{"formula": "B4AsP3", "sg": "P-43m", "xc": "GGA-PBEsol", "birefringence (extraordinary less ordinary index)": 0.000}